Calculated properties

According to r2SCAN+rVV10, Pt2Se3S (space group P-3m1) (remark: without LO-TO splitting) has a highest zone-center phonon of 323 cm⁻¹.